DFT results

Compound  Symmetry  System  Functional  Longest Mg–neighbour distance in the first coordination sphere [Å]  (V − V$_0$)/V$_0$ [%]
MgCu$_2$Cl$_4$  Aem2  under an applied pressure of 2 GPa  PBEsol  2.349  -7.122